First-principles data

compound	space group	system	method	remark	result
S6SiV3	P63/mcm	-	r²SCAN	-	largest on-site spin moment (sphere-integrated) 1.57 μ_B; mean spin splitting ⟨ΔEs⟩ of the filled bands (topmost 1 eV) 0.016 eV; mean spin-splitting energy over the first 1 eV of the unoccupied bands 0.009 eV; total energy of the lowest non-AM ordering minus that of the lowest AM ordering 0.9 meV per magnetic atom
Ag3Cu3P2S8	P1	C(i)	the study of a defect in HSE06 (in r2SCAN's lattice)	-	donor ionisation energy EC − ED calculated with HSE06 2.04 eV; acceptor transition level of the defect above the valence band maximum (HSE06) 1.28 eV; deepest defect level from the nearest band edge (HSE06) 1.15 eV
InIr2Nb2Sb	I-42d	-	r2SCAN with spin–orbit coupling	The undoped crystal's own electrons and holes change the coefficient by 10 μV/K or more up to 10¹⁸ per cm³ at 600 K and up to 10¹⁹ at 900 K, and the second set's often at heavier doping and lower temperature too. Those values, of which some even have their sign reversed, hang on the gap, and on giving electrons and holes the same relaxation time. HSE06 gives these bands a gap of 1.00 eV	intrinsic carrier concentration ni at T = 300 K 1.9e+14 per cm³; intrinsic carrier concentration ni at T = 600 K 1.8e+17 per cm³; intrinsic carrier concentration ni at T = 900 K 2.8e+18 per cm³
Hf2ZrPt	P4/mmm	-	r²SCAN	-	optical dielectric constant (real part, 633 nm) -11; ε2 at 633 nm 26